r2SCAN+rVV10 predicts that Pa-3 PdSb2(100) on P42/mnm MgF2(100) has a minimum distance across the interface d_min of 2.81 angstrom and a dipole potential step across the interface of -0.62 eV.
SCAN+rVV10 predicts that Cl1 H1 I1 K1 (Pm) (pressure: 4 GPa) has an atomic volume of 24.5 Å3/atom.
r2SCAN meta-GGA predicts that an Au2 Ga2 Zn1(0001) slab (P3̄m1) has a surface formation energy of 0.64 J/m2.
r2SCAN meta-GGA predicts that Y3 Zn3 Zr2 (Immm) has an unscreened free-electron (Drude) plasma energy of 2.93 eV, a smallest principal Drude plasma energy ħω_p of 2.00 eV, a lowest volume plasmon energy Ep of 13.77 eV, a total solar absorptance of an opaque surface of 44 %, a daylight transmittance of a 10 nm film of 24 % and a width of the energy range where the principal components of Re ε differ in sign of 0.00 eV.
r2SCAN meta-GGA gives ordered AlAs₀.₂Sb₀.₈ (I4̄) an atomic volume of 28.1 Å3/atom.
r2SCAN meta-GGA gives MgIr2Ga (Fm-3m) a Fermi-level density of states of 0.23 per eV per atom.
r2SCAN+rVV10 predicts that Y6GaTe3Se2 (C2/m) has a bulk modulus B of 69 GPa.
r2SCAN meta-GGA gives Fe1 Mn2 Si1 (Pmmm) an enthalpy of formation of -0.22 eV per atom.
r2SCAN meta-GGA predicts that CsSb(PO4)2 (P-3) has an electronic dielectric constant of 2.62, an ionic part of the relative permittivity of 3.80, a RI of 1.62, a birefringence of 0.001, a normal-incidence reflectance below the band gap of 0.056 and an electronic part of the polarisability (αel) of 15.8 Å³ per formula unit.
DFT (PBEsol) gives Pb4 S1 Se2 Te1 (Cmmm) (remark: doubtful: the gap is so narrow that the bands may be crossed or inverted) a theoretical energy gap of 0.08 eV.
r2SCAN meta-GGA gives an arsenic-on-sulfur substitution in Cd1 Hg3 S1 Te3 (Amm2) (sublattice concentration 1/4) a lattice parameter a of 4.522 angstrom, a b of 9.024 angstrom, a c-axis lattice parameter of 12.89 angstrom, an average of the 4 shortest interatomic distances from the doping site of 2.603 angstrom and a change in average atomic volume of -0.013 %.
r2SCAN meta-GGA predicts that As4 Ca3 Si2 (C2/c) (at a temperature of 300 K) has a Λ_median of heat-carrying phonons of 36 nm, a κ-weighted median phonon speed of 2.5 km s⁻¹ and a median lifetime of heat-carrying phonons of 13 ps.